Simulation summary

Calculations on zinc-blende AlAs [F-43m] with GFN1-xTB (tight binding) yield a cell volume V (8 atoms) of 173.6 Å³ and a volume per atom of 21.70 Å³.
Calculations on ScBN₂ [R3m] with optB88-vdW yield a cell volume V (hexagonal axes) of 240.2 Å³ and a number of formula units Z of 6.
With DFT (r2SCAN), we obtain for Na₆CdCl₈ [Fm3̄m] a cell volume V (60 atoms) of 1411 Å³.
With PET-OMat-S (machine-learned potential), we obtain for Al₃W₂Mo [P2/m] a cell volume V (Z = 1) of 94.84 Å³ and a volume per atom of 15.81 Å³.
With MACE-MPA-0 (machine-learned potential), we obtain for Ta₂O₅ [Pmmn] (remark: doubtful) a cell volume V (14 atoms) of 198.8 Å³.
Calculations on TiSn₄S₁₀ [C2/m] with PET-MAD-S 1.6+D3(BJ) (machine-learned potential) yield a cell volume V of 668.7 Å³ and a number of formula units Z of 2.
Calculations on Y₃CSb [P4/mbm] with rev-vdW-DF2 yield a cell volume V (10 atoms) of 228.3 Å³.
With r2SCAN+rVV10, we obtain for CsRbBe₂As₂ [Cm] a cell volume V of 328.3 Å³ and a number of formula units Z of 2.